Computed values

compound; system; theory; formation energy at the VBM for charge state 0 [eV]; formation energy at the VBM for charge state -1 [eV]
chalcopyrite silver indium telluride; vacancy on the Ag sublattice (V_Ag), Δμ at the growth limit of lowest defect ΔH_f; r2SCAN+rVV10 with HSE06 band edges; 0.54; 0.57